First-principles data

| compound | symmetry | method | result |
|---|---|---|---|
| Ca$_{4}$Y$_{2}$WO$_{8}$F$_{4}$ | P$\bar{1}$, #2 | r²SCAN+rVV10 | volume of the conventional unit cell 255.9 Å³; number of atoms in the cell 19; volume per atom 13.47 Å³ |
| NiZnGe$_{2}$O$_{6}$ | C2/c, #15 | PBE+U | cell volume 458.4 Å³; number of formula units Z 4 |
| Sc6Fe3Zn3B2C | C2/m | SevenNet-l3i5 (machine-learned potential) | unit cell volume (30 atoms) 477.9 Å³; volume per atom 15.93 Å³ |
| α-beryllium oxide | - | PET-OMat-S (machine-learned potential) | unit cell volume 28.25 Å³; number of atoms in the cell 4 |
| Mn$_{2}$Fe$_{2}$Pt$_{5}$Ni$_{7}$ | P2, #3 | PET-OMat-S (machine-learned potential) | unit-cell volume 205.6 Å³; number of formula units Z 1 |
| MgAu$_{2}$GeS$_{4}$ | I$\bar{4}$, #82 | r2SCAN | cell volume V 350.9 Å³; number of formula units Z 2 |
| MgPb | R$\bar{3}$m, #166 | r2SCAN | unit-cell volume (hexagonal axes, 6 atoms) 156.3 Å³ |
| Ag$_{2}$In$_{2}$Te$_{3}$Se | C2, #5 | SevenNet-0 (machine-learned potential) | cell volume 538.4 Å³; number of atoms in the cell 16 |
| CoCu2Al4 | R-3m | r2SCAN | unit-cell volume (hexagonal axes) 280.1 Å³; number of formula units Z 3 |
| Cs$_{3}$CuCoO$_{5}$ | P$\bar{1}$, #2 | r2SCAN | cell volume V 439.4 Å³; number of atoms in the cell 20 |
| Y$_{2}$ScAlN$_{4}$ | R3m, #160 | PBEsol | unit cell volume (hexagonal axes) 288.2 Å³; number of atoms in the cell 24; volume per atom 12.01 Å³ |
| Ba$_{3}$Sc$_{2}$O$_{6}$ | I4/mmm, #139 | PBEsol | conventional cell volume (Z = 2) 359.5 Å³; volume per atom 16.34 Å³ |
| W$_{4}$Al | I4/m, #87 | r2SCAN | unit-cell volume (Z = 2) 156.5 Å³; volume per atom 15.65 Å³ |
| Ba$_{4}$In$_{2}$P | I4/mmm, #139 | r2SCAN | cell volume V (Z = 2) 536.5 Å³ |
| C$_{12}$H$_{24}$N$_{6}$O$_{6}$S$_{4}$ | P$\bar{1}$, #2 | r²SCAN+rVV10 | unit-cell volume (52 atoms) 497.1 Å³; volume per atom 9.560 Å³ |
| K2TlPO4 | I-42m | HSEsol | unit cell volume 278.1 Å³; number of atoms in the cell 16; volume per atom 17.38 Å³ |